Simulation summary

## BaAlAs2O8 [#164]
MACE-MPA-0 (machine-learned potential) results
E_form: -2.02 eV atom⁻¹

## Nb3C3Sb [P4/mmm]
r2SCAN results
E_form: -0.27 eV atom⁻¹

## Mg6Co2Ag intermetallic [#164]
optB86b-vdW results
remark: doubtful: it includes the strain energy of another functional's geometry
E_form: 0.10 eV atom⁻¹

## ZrNi2Si2 [P4/nmm]
r2SCAN results
E_form: -0.83 eV atom⁻¹

## Lu2Pd2In intermetallic [#127]
r2SCAN results
E_form: -0.91 eV atom⁻¹

## Zn5SeS4 [#82]
r2SCAN+rVV10 results
E_form: -0.94 eV atom⁻¹

## C54 titanium digermanide
rev-vdW-DF2 results
E_form: -0.47 eV atom⁻¹

## NiCo3S4 [P-3m1]
r2SCAN+rVV10 results
E_form: -0.48 eV atom⁻¹

## Ca2Ga3 intermetallic [#43]
r2SCAN results
E_form: -0.52 eV atom⁻¹

## Ag4Al7 intermetallic [#12]
r2SCAN results
E_form: -0.01 eV atom⁻¹

## CuBiTe3 (copper bismuth telluride) [#36]
optB86b-vdW results
remark: doubtful: it includes the strain energy of another functional's geometry
E_form: -0.05 eV atom⁻¹

## Cs3InBr6 (cesium indium bromide) [#225]
r2SCAN results
E_form: -1.74 eV atom⁻¹

## Nb6IrGa intermetallic [#200]
r2SCAN results
E_form: -0.38 eV atom⁻¹

## ZrNbN2 [Pmma]
r2SCAN results
E_form: -1.56 eV atom⁻¹

## RhNbO4 [I41md]
r2SCAN results
E_form: -2.07 eV atom⁻¹

## LaCu4 intermetallic [#139]
r2SCAN results
E_form: -0.04 eV atom⁻¹